Calculated properties

1. calcium-intercalated graphite (CaC₆): HSEsol volume of the conventional unit cell (hexagonal axes, 21 atoms) 213.5 Å³, volume per atom 10.17 Å³